Calculated properties

We ran PET-MAD-S 1.6 (machine-learned potential) on an isolated sheet of Hf<sub>2</sub>Zr<sub>3</sub>S<sub>10</sub> and found that its lowest optical phonon frequency at Γ (imaginary shown as negative) is 27.42 cm-1.
When rhombohedral CaCN<sub>2</sub> in R-3m (+0.75% biaxial strain in the (0001) plane) is calculated with WC, the lowest optical phonon frequency at Γ (imaginary shown as negative) is 254.0 cm-1.
We ran GFN1-xTB (tight binding) on Al4As3Sb in Pmm2 (-0.8% biaxial strain in the (100) plane) and found that its lowest optical phonon frequency at Γ (imaginary shown as negative) is -32.90 cm-1.
We ran PBE on MgZnSe2 in R-3m and found that its lowest optical phonon frequency at Γ (imaginary shown as negative) is 71.27 cm-1.
When tetragonal NbTaC<sub>2</sub> in P4/nmm is calculated with r2SCAN, the lowest optical phonon frequency at Γ (imaginary shown as negative) is 126.9 cm-1.
When tetragonal TaZr<sub>2</sub>TiN<sub>4</sub> in P4/mmm is calculated with PBEsol, the lowest optical phonon frequency at Γ (imaginary shown as negative) is 132.8 cm-1, the basal-plane ρ<sub>e</sub>-ph at 300 K is 27.20 micro-ohm cm, the c-axis ρ<sub>e</sub>-ph at 300 K is 21.52 micro-ohm cm, the electron-phonon coupling constant λ is 1.479 and the average distance an electron travels between collisions at 300 K is 2.689 nm.
We ran PET-OMat-S (machine-learned potential) on CaSi2 in P4132 and found that its lowest optical phonon frequency at Γ (imaginary shown as negative) is 70.12 cm-1.
We ran MACE-MPA-0 (machine-learned potential) on tetragonal HfZr<sub>2</sub>N<sub>3</sub> in I4/mmm and found that its lowest optical phonon frequency at Γ (imaginary shown as negative) is 106.6 cm-1.
We ran PET-OMAD-S (machine-learned potential) on PdAuInSb in P3m1 and found that its lowest optical phonon frequency at Γ (imaginary shown as negative) is 73.96 cm-1.
When tetragonal Hf<sub>2</sub>NbTiO<sub>8</sub> in I-42m is calculated with MACE-MPA-0+D3(BJ) (machine-learned potential), the lowest optical phonon frequency at Γ (imaginary shown as negative) is 89.81 cm-1.
We ran PBEsol on cubic AgCuIn in F-43m and found that its lowest optical phonon frequency at Γ (imaginary shown as negative) is 118.4 cm-1, its electron-phonon coupling constant λ is 0.353 and its average distance an electron travels between collisions at 300 K is 16.62 nm.
When orthorhombic W<sub>2</sub>IrAg in Pmm2 is calculated with PBEsol, the lowest optical phonon frequency at Γ (imaginary shown as negative) is 87.25 cm-1, the electron-phonon coupling constant λ is 0.630 and the average distance an electron travels between collisions at 300 K is 4.471 nm.
When NaAs3 in R-3m is calculated with LDA, the lowest optical phonon frequency at Γ (imaginary shown as negative) is -93.88 cm-1.
We ran PET-OMat-S (machine-learned potential) on Hf2Li in I4/mmm and found that its lowest optical phonon frequency at Γ (imaginary shown as negative) is 123.0 cm-1.
We ran Stillinger-Weber (force field) on trigonal Zn<sub>2</sub>SSe in P3m1 (+1.6% biaxial strain in the (0001) plane) and found that its lowest optical phonon frequency at Γ (imaginary shown as negative) is 97.79 cm-1.
When hexagonal Al<sub>5</sub>C<sub>3</sub>N in P6<sub>3</sub>/mmc (+1% uniaxial strain along [0001]) is calculated with PBEsol, the lowest optical phonon frequency at Γ (imaginary shown as negative) is 85.94 cm-1, the average high-frequency dielectric constant is 7.286, the static refractive index n(0) averaged over directions is 2.699 and the optical anisotropy Δn (n<sub>e</sub> − n<sub>o</sub>) is 0.176.